monoclinic Tl4Ca3O9 in C2/m, monoclinic; hybrid DFT (HSE06); net moment per formula unit: 0.00 μB
HfRh3 in Pm-3m; vdW-DF2; total magnetic moment: 0.00 μB/formula unit